DFT results

monoclinic SnSi2O6 (C2, monoclinic)
functional: MACE-MPA-0 (machine-learned potential)
unit-cell volume (18 atoms): 268.2 Å³

trigonal MnPt2Pd9 (P-3m1, trigonal)
functional: SevenNet-l3i5 (machine-learned potential)
unit-cell volume: 183.4 Å³
number of atoms in the cell: 12